Computed values

Formula, Symmetry, System, Method, Remark, Result
BeHgCd2S4, "R3m, No. 160", -, B3LYP, -, wavenumber of the lowest-lying optical phonon at the Brillouin zone centre (negative if imaginary) 27.05 cm-1
MnCo2Ru, "P4/mmm, No. 123", -, DFT (r2SCAN), -, "plasma energy ħω_p 4.00 eV; rms Fermi velocity ⟨v_F²⟩^(1/2) 3.40 ×10⁵ m/s; ρλ 12.1 ×10⁻¹⁶ Ω m²; ω_p,min 3.90 eV; plasma frequency along the direction where it is highest 4.19 eV; ρ × λ (best axis) 10.9 ×10⁻¹⁶ Ω m²"
K2BF6, "Cm, No. 8", -, TM, doubtful: it includes the strain energy of another functional's geometry, E_f -2.58 eV per atom
K2NaInI6, "R3, No. 146", -, r2SCAN+rVV10, -, In–I nearest-neighbor distance 2.92 Å; Na–I nearest-neighbor distance 3.11 Å; K–I nearest-neighbor distance 3.46 Å
KTl2ScCl6, "R-3, No. 148", -, r2SCAN+rVV10, -, convex hull distance ΔE_hull 26 meV atom⁻¹; cohesive energy (E_coh) 3.74 eV per atom; ρ_calc 4.00 g cm⁻³; ΔE_f with SOC -1.935 eV per atom
Sr3Mn2O7, I4/mmm, at 300 K, r2SCAN+U, -, percentage ratio of third-order to harmonic forces under classical thermal sampling 14; Γ_4ph as a percentage of Γ_total for heat-carrying phonons 7; percent of lattice heat conduction due to interband phonon tunneling 5
CsTlSeO4, "I-4, No. 82", -, r2SCAN+rVV10, -, principal component of the electric field gradient at the selenium site 0.51 ×10²¹ V/m²; selenium electric field gradient (EFG) asymmetry parameter 0.00; principal component of the electric field gradient at the oxygen site 16.9 ×10²¹ V/m²; oxygen electric field gradient (EFG) asymmetry parameter 0.00; O quadrupolar coupling constant C_Q (absolute value) 10.5 MHz; highest-frequency O NQR line 3.14 MHz
Co7Ga3, C2/m, -, DFT (r2SCAN), -, total magnetic moment per atom 1.08 Bohr magnetons per atom
wolframite-type GaTaO4, P2/c, -, DFT-PBEsol, doubtful, m_h* (harmonic average over directions) 2.071 m_e
CsEu2F7, Fd-3m, -, r2SCAN+rVV10, -, E_f -3.86 eV per atom
"CuTe(001) [Pmmn]/Ca3VN3(010) [Cmcm] interface, coincidence cell 2", -, -, r2SCAN+rVV10, -, closest atomic contact across the interface 3.26 Å; interface dipole barrier 2.09 eV
Re3HS4, "C2/m, No. 12", -, DFT (r2SCAN), -, E_f -0.54 eV per atom
CaLa2YTe4, "P2/m, No. 10", -, r2SCAN+rVV10, -, interband ε_2 averaged over 800–2500 nm 4.3
CaZn(AsO4)F, C2/c, electrons, r2SCAN + SOC, -, "Seebeck coefficient (1e+18 cm⁻³ doping, 600 K) -474 μV K⁻¹; Seebeck coefficient (1e+19 cm⁻³ doping, 600 K) -279 μV K⁻¹; Seebeck coefficient (1e+20 cm⁻³ doping, 600 K) -110 μV K⁻¹"
Sr2PtGa2, "C2/m, No. 12", -, DFT (r2SCAN), -, stiffness matrix element C11 60.2 GPa; stiffness matrix element C12 37.4 GPa; stiffness matrix element C13 34.8 GPa; stiffness matrix element C22 68.9 GPa; stiffness matrix element C23 40.5 GPa; stiffness matrix element C33 78.0 GPa
BaNiC2, "Amm2, No. 38", -, HSE06 + SOC, -, S_undoped(600 K) with DOS scattering 520 μV K⁻¹; S_undoped(900 K) with DOS scattering 314 μV K⁻¹